Calculated properties

[r²SCAN] Ba2ZrO4 (Pbam) (remark: has imaginary modes): most imaginary phonon frequency = -59 cm-1, highest phonon frequency = 612 cm-1
[r2SCAN+rVV10] Ba2InSbSe5 (Cmc21) (remark: has imaginary modes): most imaginary phonon frequency = -39 cm-1, highest phonon frequency = 237 cm-1
[r²SCAN] AgSnSeF (P4/nmm) (remark: has imaginary modes): most imaginary phonon frequency = -97 cm-1, highest phonon frequency = 339 cm-1, highest longitudinal phonon frequency at gamma = 339 cm-1
[r²SCAN] CsYTe3O8 (R-3) (remark: has imaginary modes): most imaginary phonon frequency = -46 cm-1, highest phonon frequency = 835 cm-1
[r²SCAN] CuZn(SO4)2 (C2/m) (remark: has imaginary modes): most imaginary phonon frequency = -47 cm-1, highest phonon frequency = 1237 cm-1, highest longitudinal phonon frequency at gamma = 1237 cm-1
[r2SCAN+rVV10] MnGeAsO (P4/nmm) (remark: has imaginary modes): most imaginary phonon frequency = -210 cm-1, highest phonon frequency = 494 cm-1
[r²SCAN] La4Ti3O12 (P-1) (remark: has imaginary modes): most imaginary phonon frequency = -188 cm-1, highest phonon frequency = 735 cm-1, highest longitudinal phonon frequency at gamma = 734 cm-1
[r2SCAN+U] Cr2ZrTaO8 (Cmmm) (remark: has imaginary modes): most imaginary phonon frequency = -141 cm-1
[r2SCAN+rVV10] Bi2Sn3S8 (C2/m) (remark: has imaginary modes): most imaginary phonon frequency = -22 cm-1
[r²SCAN] ZnNiCr4S8 (F-43m) (remark: has imaginary modes): most imaginary phonon frequency = -60 cm-1, highest phonon frequency = 396 cm-1